DFT results

Calculations on Ge2Li3Pt2 [R-3m, #166] with DFT-r2SCAN yield a DOS at E_F with SOC of 0.31 per eV per atom. With DFT-r2SCAN, we obtain for Ta6Nb5Pt [Immm] an interband part of Im ε(ω) at a photon energy of 3 eV of 16 and an interband part of Im ε(ω) at a photon energy of 5 eV of 17. Calculations on Y2(CO3)3 [I213] with DFT-r2SCAN (remark: signs depend on the cell's orientation) yield an ionic Pockels tensor component r41^ion of -0.03 pm/V. Calculations on a S antisite on the Cd site (SCd) in Cd4STe3 [Pmm2, #25] (Wyck. 1a, frac. coords. 0 0 0) with r2SCAN+rVV10 with HSE06 band edges (remark: further charges may be stable) yield a N_unpaired (q = +1) of 1, a N_unpaired (q = 0) of 0.00 and a N_unpaired (q = -2) of 0.00. Calculations on CeNi4Al [Cmmm] with DFT-r2SCAN yield a hyperbolic bandwidth of 0.00 eV and an average interband ε₂ between 800 and 2500 nm of 53. Calculations on La2Mg7 [R-3m, #166] with DFT-r2SCAN yield a plasma frequency of 2.77 eV, a r.m.s. Fermi speed of 3.26 ×10⁵ m/s, a figure of merit ρ_0λ of 22.3 ×10⁻¹⁶ Ω m², a minimum plasma frequency of 2.66 eV, a largest principal plasma frequency of 2.96 eV and a ρλ product along the best axis of 19.5 ×10⁻¹⁶ Ω m². Calculations on Al2Cl8InLi [P-3m1, #164] with r2SCAN+rVV10 yield a d_NN(Al–Cl) of 2.12 Å, a d_NN(Li–Cl) of 2.55 Å and a d_NN(In–Cl) of 3.23 Å. Calculations on SiTa2Ti [Cmcm, #63] with DFT-r2SCAN yield a L* value of 79, an a* (CIELAB colour) of -1, a colour coordinate b* of 3 and a CIELAB chroma C* of 3. Calculations on Ni3WZn2 [P4/mmm, #123] with DFT-HSE06 yield a D(E) averaged from about 0.4 eV below to about 0.4 eV above E_F of 0.375 states/eV per atom. Calculations on GaIr5V4 [P4/mmm, #123] with DFT-r2SCAN yield an elastic stiffness C11 of 510 GPa, an elastic stiffness C12 of 92.6 GPa, an elastic stiffness C13 of 201 GPa, an elastic stiffness C33 of 406 GPa, an elastic stiffness C44 of 148 GPa and an elastic stiffness C66 of 84.4 GPa. Calculations on CLi3O7PZn [P21, #4] with DFT-HSE06 yield a calculated band-gap energy of 6.55 eV. With DFT-r2SCAN, we obtain for YZn10Al2 [Fmmm] a real dielectric function ε_1(633 nm) of -9.6 and an absorptive part ε_2 of the complex permittivity for 633 nm light of 47. Calculations on NdO4Os [Pna21, #33] with DFT-r2SCAN yield an occupation n_5d per Nd atom of 1.1, a Nd 5d-band center vs. VBM (occupied states) of -4.19 eV, an occupation n_5d per Os atom of 5.3, an Os 5d-band center vs. VBM (occupied states) of -4.49 eV, an occupation n_2p per O atom of 4.9 and an O 2p-band center vs. VBM (occupied states) of -3.96 eV. With r2SCAN with independent particles and HSE06's gap, where absorption reaches 1 per μm, we obtain for Ba2Lu2O5 [Ima2, #46] (remark: 0.76 eV above the gap) a threshold energy hν for an absorption coefficient of 1 per micron of 4.56 eV. Calculations on α-Al (111) deposited on hexagonal Tc (0001), fit 2 with r2SCAN+rVV10 yield a work per unit area to separate the interface into two free surfaces of 4.06 J m-2, a shortest nearest-neighbor distance across the interface of 2.47 Å and a contact potential across the interface of -0.629 eV. With r2SCAN+rVV10, we obtain for BaTaNbO6 [Cm] (remark: doubtful) a hole eff. mass (directional harmonic avg.) of 1.301 m₀. Calculations on OSc3V [P4/mmm, #123] with DFT-r2SCAN yield a Bader partial charge averaged over Sc sites of 1.19 e, a Bader partial charge averaged over V sites of -2.01 e and a Bader partial charge averaged over O sites of -1.57 e. With r2SCAN + spin-orbit coupling, we obtain for holes in RhTaO4 [I41md] (remark: The undoped crystal's own electrons and holes change the coefficient by 10 μV/K or more up to 10¹⁸ per cm³ at 900 K, and the second set's often at heavier doping and lower temperature too. Those values hang on the gap, and on giving electrons and holes the same relaxation time. r2SCAN usually makes a gap too narrow. HSE06 gives these bands a gap of 2.72 eV) a Seebeck coefficient S at T = 300 K and doping concentration 1e+18 cm⁻³ of 611 μV K⁻¹, a Seebeck coefficient S at T = 300 K and doping concentration 1e+19 cm⁻³ of 413 μV K⁻¹, a Seebeck coefficient S at T = 300 K and doping concentration 1e+20 cm⁻³ of 222 μV K⁻¹ and a Seebeck coefficient S at T = 300 K and doping concentration 1e+21 cm⁻³ of 73 μV K⁻¹. Calculations on Rb2SiTeSeS [C2/m] with r2SCAN+rVV10 yield a cell volume per atom of 34.9 Å³ per atom. Calculations on Ga substituting for Si (site 5 of 5) in W3Si5C8 [Cm] (1 in 10) with WC (remark: doubtful: it includes the strain energy of another functional's geometry) yield a substitution energy E_sub of 1.43 eV. Calculations on C3Hf8In2N3 [P-3m1, #164] with DFT-r2SCAN yield a real dielectric function ε_1(633 nm) of 0.59 and an absorptive part ε_2 of the complex permittivity for 633 nm light of 23. With r2SCAN+rVV10, we obtain for C14H12MnN2O4S [P-1, #2] an elastic stiffness C45 of 3.8 GPa, an elastic stiffness C46 of -0.8 GPa and an elastic stiffness C56 of -0.2 GPa. With DFT-r2SCAN, we obtain for 119Sn Mössbauer spectroscopy of Mg2Sn2Y [P4/mmm, #123] a chemical isomer shift of tin relative to SnO2 or CaSnO3 of 1.96 mm/s, a ΔE_Q(Sn) of -0.88 mm/s, an electric field gradient V_zz at Sn of 10.6 ×10²¹ V/m² and an EFG asymmetry parameter η at the Sn site of 0.00. With DFT-r2SCAN, we obtain for GeIn3Y2 [Pmm2, #25] an occupation n_4d per Y atom of 2.1, an occupied Y 4d band centre relative to E_F of -2.06 eV, an occupation n_5s per In atom of 1.0, an occupied In 5s band centre relative to E_F of -6.61 eV, an occupation n_5p per In atom of 2.2 and an occupied In 5p band centre relative to E_F of -3.19 eV.